| formula | space group | theory | result |
|---|---|---|---|
| CaPb2Bi2Sb2 | R-3m | DFT-r2SCAN | volume of the unit cell (hexagonal axes) 725.5 Å³; number of atoms in the cell 21; volume per atom 34.55 Å³ |
| Be3Zn3SeTe5 | No. 156 | DFT-PBEsol | volume of the unit cell (12 atoms) 288.9 Å³ |
| HfZrAg2 | No. 35 | DFT (LDA) | volume of the unit cell 147.1 Å³; number of formula units Z 2 |
| SnGe9 | I-4m2 | MACE-MPA-0 (machine-learned potential) | volume of the unit cell 488.6 Å³; number of atoms in the cell 20 |